Computed values

Formula  Space group  Theory  Result
manganese iron vanadium nitride Mn2FeVN4  P4/mmm, no. 123  r²SCAN  total spin moment 1.96 μB per formula unit
Mg2(PO4)(OH)  Pnma, no. 62  r²SCAN  net magnetic moment 0.00 μB/formula unit